DFT results

Formula & Symmetry & System & Method & Result \\
\hline
Mg3Ag4Al & R-3m & - & r2SCAN meta-GGA & energy above hull 3 meV/atom; cohesive energy 2.71 eV/atom; states at Fermi level 0.23 per eV per atom; unenhanced Sommerfeld coefficient 4.40 mJ/(mol K²); density 6.34 g/cm³ \\
LaCuCmO4 & I4mm & - & r2SCAN meta-GGA & energy above hull 2 meV/atom; cohesive energy 6.08 eV/atom; states at Fermi level 0.23 per eV per atom; unenhanced Sommerfeld coefficient 0.66 ×10⁻⁴ k_B/K per atom; density 8.82 g/cm³; net moment 0.00 μB per formula unit \\
corundum-type vanadium trioxide (V2O3) & - & (11-20)-plane biaxial strain: -0.5% & PBEsol+DMFT & electronic heat capacity coefficient γ 77.65 mJ/(mol K²) \\
Zr$_{3}$Pd$_{3}$In$_{2}$Al & Amm2, orthorhombic & - & r2SCAN meta-GGA & energy above hull 1 meV/atom; cohesive energy 4.92 eV/atom; states at Fermi level 0.33 per eV per atom; unenhanced Sommerfeld coefficient 7.02 mJ/(mol K²); density 8.30 g/cm³ \\
Ba$_{2}$Ni$_{3}$Ga$_{5}$ & Ibam, orthorhombic & - & r2SCAN meta-GGA & energy above hull 154 meV/atom; cohesive energy 3.55 eV/atom; states at Fermi level 0.55 per eV per atom; unenhanced Sommerfeld coefficient 13.0 mJ/(mol K²); density 6.54 g/cm³ \\
Sr$_{3}$Ga$_{3}$Al & C2/m, monoclinic & - & r2SCAN meta-GGA & energy above hull 27 meV/atom; cohesive energy 2.96 eV/atom; states at Fermi level 0.49 per eV per atom; unenhanced Sommerfeld coefficient 8.12 mJ/(mol K²); density 4.23 g/cm³ \\
Ti$_{5}$NbAl$_{4}$ & P4/mmm, tetragonal & - & r2SCAN meta-GGA & energy above hull 92 meV/atom; cohesive energy 4.72 eV/atom; states at Fermi level 0.61 per eV per atom; unenhanced Sommerfeld coefficient 14.3 mJ/(mol K²); density 4.43 g/cm³ \\
LaYCu$_{6}$Ga$_{4}$Rh$_{4}$O$_{24}$ & P23, cubic & element: Y & r2SCAN, harmonic & ratio of the lowest phonon gap's upper edge to its lower (1 if there is no gap) by r2SCAN 1.08; zero-point energy by r2SCAN 70.4 meV per atom; vibrational entropy at 298 K by r2SCAN 688 J/(mol K); mean frequency of Y's vibrations by r2SCAN 128 cm⁻¹; mean force constant of Y by r2SCAN 99 N/m; root-mean-square displacement of Y along one axis at 0 K by r2SCAN 0.0404 Å \\
Y$_{4}$ScSe$_{5}$ & I4/mmm, tetragonal & - & r2SCAN meta-GGA & energy above hull 24 meV/atom; cohesive energy 5.27 eV/atom; states at Fermi level 0.53 per eV per atom; unenhanced Sommerfeld coefficient 12.5 mJ/(mol K²); density 5.68 g/cm³ \\
MgIn$_{8}$ & I4/mmm, tetragonal & - & r2SCAN meta-GGA & cohesive energy 2.35 eV/atom; states at Fermi level 0.34 per eV per atom; unenhanced Sommerfeld coefficient 7.20 mJ/(mol K²); density 6.86 g/cm³ \\
Nb$_{2}$NiAl$_{3}$ & R-3m, rhombohedral & - & PBEsol+DMFT & electronic heat capacity coefficient γ 9.324 mJ/(mol K²) \\
YRh$_{6}$Ge$_{3}$Si & P-6m2, hexagonal & - & r2SCAN meta-GGA & energy above hull 0.0 meV/atom; cohesive energy 5.70 eV/atom; states at Fermi level 0.35 per eV per atom; unenhanced Sommerfeld coefficient 9.1 mJ/(mol K²); density 9.53 g/cm³ \\
In2SeS2 & I41md & - & r2SCAN+rVV10 & isochoric heat capacity (50 K) 45.0 J/(mol K); isochoric heat capacity (100 K) 75.5 J/(mol K); isochoric heat capacity (200 K) 106.0 J/(mol K); isochoric heat capacity (298 K) 115.5 J/(mol K); isochoric heat capacity (600 K) 122.0 J/(mol K); isochoric heat capacity (1000 K) 124.0 J/(mol K) \\
Ba$_{7}$SrAu$_{3}$ & Cm, monoclinic & - & r2SCAN+rVV10 & energy above hull 19 meV/atom; cohesive energy 3.05 eV/atom; states at Fermi level 0.72 per eV per atom; unenhanced Sommerfeld coefficient 18.7 mJ/(mol K²); density 4.87 g/cm³; formation energy with spin-orbit coupling -0.418 eV/atom \\
MgNi$_{2}$Ga & Fm-3m, cubic & - & PBEsol+DMFT & electronic heat capacity coefficient γ 6.288 mJ/(mol K²) \\
RhCu$_{5}$ & P2/m, monoclinic & - & PBEsol+DMFT & electronic heat capacity coefficient γ 7.572 mJ/(mol K²) \\